Simulation summary

1. Hf3Cu4Si6 [I4/mmm]: DFT-r2SCAN width of the photon-energy range with hyperbolic dispersion 0.00 eV, average interband ε₂ between 800 and 2500 nm 38
2. rhombohedral B2InMgO6 [R-3]: DFT-r2SCAN width of the photon-energy range with hyperbolic dispersion 0.00 eV, average interband ε₂ between 800 and 2500 nm 2.4
3. Mg4CdIn3 [P4/mmm]: DFT-r2SCAN width of the photon-energy range with hyperbolic dispersion 0.00 eV, average interband ε₂ between 800 and 2500 nm 23
4. hexagonal Sb2SiTi6 [P-62m]: DFT-r2SCAN width of the photon-energy range with hyperbolic dispersion 0.00 eV, average interband ε₂ between 800 and 2500 nm 42